DFT results

| crystal | space group | system | functional | remark | result |
|---|---|---|---|---|---|
| monoclinic HfO2 | - | N at the O position neighboring S at the O position | r2SCAN | a level of N_O–S_O may be missing | E(+/−) - E_VBM 2.11 eV |
| Be2ZnS3 | Fdd2 | - | r²SCAN with spin–orbit coupling | - | valence-band spin-splitting energy 0.00 meV; spin-splitting energy ΔE (CB) 0.00 meV |
| LiK3P2O7 | C222_1 | - | r2SCAN | - | 3p orbital population per K atom (occupied states) 6.0; VBM-referenced center of mass of the occupied K 3p partial DOS -11.32 eV; 3p orbital population per P atom (occupied states) 1.1; VBM-referenced center of mass of the occupied P 3p partial DOS -4.68 eV; 2p orbital population per O atom (occupied states) 5.1; VBM-referenced center of mass of the occupied O 2p partial DOS -2.30 eV |
| IrPTe | Pbca | - | HSE06 with spin–orbit coupling | - | intrinsic a-axis conductivity normalised by the relaxation time τ at 900 K 0.00064 ×10¹⁸ per Ω m s; σb/τ (undoped, 900 K) 0.00069 ×10¹⁸ per Ω m s; ratio of c-axis electrical conductivity to relaxation time at 900 K without doping 0.0014 ×10¹⁸ per Ω m s |